First-principles data

half-Heusler LuNiSb / PBEsol+DMFT / largest long-lived d-shell local moment in the paramagnetic state 0.007 Bohr magnetons / instantaneous d-shell moment (maximum over sites) 0.948 Bohr magnetons
rhombohedral lithium platinum germanide Li3Pt2Ge2 [#166] / DFT (r2SCAN) / n(Pt 5d) per atom summed over filled states 9.1 / barycentre of the filled part of the Pt 5d band referenced to the Fermi energy -3.65 eV / n(Ge 4s) per atom summed over filled states 1.5 / barycentre of the filled part of the Ge 4s band referenced to the Fermi energy -8.94 eV / n(Ge 4p) per atom summed over filled states 3.1 / barycentre of the filled part of the Ge 4p band referenced to the Fermi energy -3.55 eV
MnP-type RhAs / r²SCAN+rVV10 / compression modulus 179 GPa
trigonal strontium cobalt iridium oxide SrCoIrO6 [#149] / r²SCAN+U / average Bader volume of Sr 17.5 Å³ / average Bader volume of Co 7.0 Å³ / average Bader volume of Ir 10.4 Å³ / average Bader volume of O 13.8 Å³
zinc-blende Si0.5Ge0.5, Si monovacancy, ordered arrangement of the alloy atoms / DFT (r2SCAN) (remark: at or just beyond a band edge in HSE06) / (2+/+) level relative to the valence band maximum -0.26 eV
orthorhombic ordered RaTe0.75Se0.25 [#65] / r²SCAN+rVV10 shifted to the HSE06 gap / calculated energy difference ΔE (absorption onset minus band gap) 0.23 eV / direct-transition absorption onset at α = 10 × 10⁴ cm⁻¹ 3.09 eV / direct optical absorption coefficient α at λ = 589 nm 0.00 per μm / ideal solar conversion efficiency of a 0.5 micron thick PV cell without phonon-assisted absorption 6.6 %
monoclinic Cu2CoSiO5 [#12] / r²SCAN+DMFT at 600 K / relative DMFT spectral weight of the magnetic ions at the poorer gap edge (taken as 0 for no gap or a gap set by a wide band) 55 %
amorphous Co80B10Si10 / DFT (r2SCAN) (remark: a learned potential made the glass; some cells are partly ordered) / harmonic cV at 100 K 0.231 J/g·K / harmonic cV at 150 K 0.324 J/g·K / harmonic cV at 200 K 0.377 J/g·K / harmonic cV at 250 K 0.410 J/g·K / harmonic cV at 300 K 0.430 J/g·K / harmonic cV at 400 K 0.453 J/g·K
orthorhombic lithium platinum oxide Li2PtO2 [#71] / DFT (PBEsol) (remark: without LO-TO splitting) / maximum zone-center phonon frequency (no LO-TO splitting) 600 cm⁻¹
α-BiTaO4(010)/perovskite GdScO3(110) interface / r²SCAN+rVV10 / ideal work of separation (W_sep) 1.31 J/m2 / shortest nearest-neighbor distance across the interface 2.22 angstrom / interface dipole potential 0.29 eV
α-BaCaAlF7 / DFT (r2SCAN) / static dielectric constant ε0 8
wolframite-type MgMoO4, Nb substitutional on Mo / DD-RSH-CAM / (0/-) level relative to the valence band maximum 2.14 eV / (0/-) level's depth below the conduction band minimum 2.91 eV